Computed values

Q: What does r2SCAN with hybrid band edges give for the a-P$_{0.7}$Y$_{0.3}$O$_{2.2}$/GaN heterojunction (remark: a learned potential made the glass; this method failed a lab check: barrier for electrons)?
A: The conduction-band offset ΔE$_c$ (P$_{0.7}$Y$_{0.3}$O$_{2.2}$ minus GaN) is 3.871 eV.

Q: What does r2SCAN+rVV10 with HSE06 band edges give for TiN(100) (Fm$\bar{3}$m) on top of BaS(100) (Fm$\bar{3}$m) (remark: this method failed a lab check: a barrier's change between two metals on one substrate)?
A: The electron injection barrier is 0.338 eV and the hole injection barrier is 2.73 eV.

Task: estimate the r2SCAN with HSE06 band edges result for the CaSi$_2$/O-terminated diamond(111) contact (remark: this method failed its lab check).
Answer: electron injection barrier 2.47 eV and hole injection barrier 2.83 eV

Q: What does r2SCAN+rVV10 with HSE06 band edges give for V$_2$AlC(0001) (P6$_3$/mmc) on top of GeO$_2$(10$\bar{1}$1) (P3$_1$21) (remark: this method failed a lab check: a barrier's change between two metals on one substrate)?
A: The electron injection barrier is 0.21 eV and the hole injection barrier is 5.22 eV.